Crystal, Space group, System, Method, Remark, Result
TiMn₆Al₆, "Imm2, No. 44", -, r2SCAN, "metallic, and in good metals electrons carry most of the heat", bulk-to-shear modulus ratio 1.21; longitudinal speed of sound 6.55 km s⁻¹; transverse speed of sound 4.11 km s⁻¹; average elastic wave velocity v_m 4.52 km s⁻¹; Debye temperature θ_D 550 K; lower limit of lattice thermal conductivity 1.4 W m⁻¹ K⁻¹
IGZO glass (Zn:Ga:In = 53:40:7), -, -, r2SCAN, a learned potential made the glass, static relative permittivity 13.5
Ti₂RhPtCu₂Al₂, "P4̄m2, No. 115", "V_Cu⁰ (site 1 of 2), 32-atom host supercell, chemical potentials taken from the elemental phases", r2SCAN+SOC, -, energy of formation 0.40 eV
tetragonal Zr₂Ni (101)/trigonal PtSe₂ (0001), -, -, r2SCAN+rVV10, -, work per unit area to separate the interface into two free surfaces 2.56 J m-2; shortest interatomic distance across the interface 2.33 angstrom; contact potential difference V_CPD -1.37 eV
HfAgAu, "I4mm, No. 107", -, r2SCAN, -, Θ_CW 90 K
monoclinic zirconia, "P2₁/c, No. 14", Ti_Zr-Ca_Zr associate, PBE0, the host may rearrange around Ca_Zr–Ti_Zr(0); the host may rearrange around Ca_Zr(0), pairing energy (positive if bound) for (Ca_Zr–Ti_Zr)⁰ formed from Ca_Zr⁰ + Ti_Zr⁰ 0.51 eV
MnFe₄C₃, "Cmcm, No. 63", "double counting: fixed, bands: pbesol, kelvin: 600", "PBEsol+DMFT at 600 K with a fixed double counting, paramagnetic", -, "energy gap from paramagnetic DMFT 0.0 eV; correlation-induced mass enhancement calculated with DMFT 2.89; linear specific-heat coefficient γ (DMFT, per f.u.) 112.6 mJ/(mol K²); largest persistent on-site moment along one axis in the paramagnetic DMFT solution 1.35 μ_B; maximum root-mean-square z component of the instantaneous local moment in DMFT 2.13 μ_B"
(010) Zn₄MnSe₄S surface, "Imm2, No. 44", -, r2SCAN, -, surface energy per unit area 0.41 J m-2
NaAg₂SbBr₈, "P2/m, No. 10", Mössbauer hyperfine parameters of 121Sb, r2SCAN+rVV10, -, isomer shift (IS) at the Sb site relative to InSb -3.91 mm/s; eQV_zz(Sb) -3.13 mm/s; Sb-site V_zz 7.15 ×10²¹ V/m²; quadrupole asymmetry parameter for antimony 0.37
Ti₂Ni₉Pd, "P4/mmm, No. 123", -, r2SCAN, -, (ρλ)_max (worst transport axis) 35.6 ×10⁻¹⁶ Ω m²; current spin polarization 22 %
Ba₂SrWO₆, "P2₁/c, No. 14", -, r2SCAN, -, average Bader charge of Ba 1.60 e; average Bader charge of Sr 1.59 e; average Bader charge of W 3.14 e; average Bader charge of O -1.32 e
"Te-Se-Ge-S glass (20 at.% Se, 17 at.% Ge and 9 at.% S, balance Te)", -, -, r2SCAN with HSE06's shift, a learned potential made the glass, RI at 1550 nm 3.769
Fe₂WCSn, "P4/mmm, No. 123", cell parameters taken from Fe₂CrCSn, PBEsol, -, computed E_g 0.00 eV
Sr₂AgCuAs₂, "P6̄m2, No. 187", -, MS1, -, V/N 24.0 Å^3/atom
Zr3AgN, Pm-3m, -, r2SCAN, -, g(E_F) 0.51 per eV per atom
β-Al1.25Ga0.75O3/β-Al1.5Ga0.5O3 on β-Al1.25Ga0.75O3(001), -, -, a dielectric-dependent hybrid + spin-orbit coupling, -, band offset CBM(β-Al₁.₅Ga₀.₅O₃) − CBM(β-Al₁.₂₅Ga₀.₇₅O₃) 0.184 eV; computed E_g(β-Al₁.₂₅Ga₀.₇₅O₃) 6.701 eV; computed E_g(β-Al₁.₅Ga₀.₅O₃) 6.972 eV
VW₃B₄, "Pmm2, No. 25", -, r2SCAN, -, interband ε_2 at 3 eV 14; interband ε_2 at 5 eV 13
BaAgB₃S₆, "Cc, No. 9", -, r2SCAN + spin-orbit coupling, -, spin-splitting energy ΔE (VB) 39 meV; magnitude of the conduction-band spin splitting 4 meV
Ag₂SnBi, "Pbcm, No. 57", -, r2SCAN+rVV10, -, (ρλ)_max (worst transport axis) 16.1 ×10⁻¹⁶ Ω m²
MgTa₃Fe₈, "P3m1, No. 156", "Mg_Ta⁰ (next to 12 Fe, 1 Mg and 3 Ta), 36-atom supercell", TASK, -, average DOS within approximately ±0.4 eV of the Fermi level 0.531 states/eV per atom; spin polarisation near the Fermi level -2.25 %; total spin magnetic moment of the cell 45.87 μ_B; maximum local spin moment 2.410 μ_B
Ag₂CuAsO₄, "P1, No. 1", Hᵢ, HSE06, -, E(+/0) - E_VBM 0.99 eV; donor ionization energy (+/0) 0.11 eV
Ba₃TiNb₄O₁₅, "P4bm, No. 100", -, r2SCAN, -, Ba 5p PDOS per atom integrated over occupied states 5.9; centroid of the occupied Ba 5p PDOS (E_VBM = 0) -10.57 eV; Ti 3d PDOS per atom integrated over occupied states 2.0; centroid of the occupied Ti 3d PDOS (E_VBM = 0) -2.79 eV; Nb 4d PDOS per atom integrated over occupied states 2.5; centroid of the occupied Nb 4d PDOS (E_VBM = 0) -3.69 eV
Ca₂ZrS₂Se₂, "I4/mmm, No. 139", at 2 GPa, r2SCAN, -, V/N 25.2 Å^3/atom
gadolinium hafnate, "C2/m, No. 12", absolute temperature 300 K, r2SCAN, -, 50% thermal conductivity accumulation frequency at 100 nm grain size 59 cm^-1; 90% thermal conductivity accumulation frequency at 100 nm grain size 261 cm^-1
Na₄Ti₅O₁₂, "C2/m, No. 12", -, r2SCAN, -, average Bader charge of Na 0.88 e; average Bader charge of Ti 2.30 e; average Bader charge of O -1.25 e
"Ir2Si on Si(001), with segregated Sr", -, -, r2SCAN with HSE06 band edges, this method failed its lab check, E_c − E_F at the interface 0.51 eV; E_F − E_v at the interface 0.61 eV
Au₂P₂Se₆, "C2/m, No. 12", -, r2SCAN+rVV10, -, real permittivity ε′ at 633 nm 7.5; imaginary relative permittivity (2nk) at 633 nm 4.4
Ti₆ZnIn, "P6̄m2, No. 187", -, r2SCAN, -, bulk elastic modulus 105 GPa
Ti4FeCo3, P4/mmm, -, r2SCAN, -, single-crystal elastic constant C11 273 GPa; single-crystal elastic constant C12 97.7 GPa; single-crystal elastic constant C13 90.2 GPa; single-crystal elastic constant C33 280 GPa; single-crystal elastic constant C44 86.7 GPa; single-crystal elastic constant C66 95.3 GPa
Cs₂RbGe₂Cl₇, "C2/m, No. 12", -, r2SCAN+rVV10, -, first-neighbor distance r(Ge–Cl) 2.39 angstrom; first-neighbor distance r(Cs–Cl) 3.42 angstrom; first-neighbor distance r(Rb–Cl) 3.60 angstrom
Pt₄ZnAl₃, "I4/mmm, No. 139", -, PBEsol, -, V/N 14.2 Å^3/atom
CuMn₇Si₁₆O₄₀, "P1, No. 1", -, r2SCAN+U, -, V/N 9.7 Å^3/atom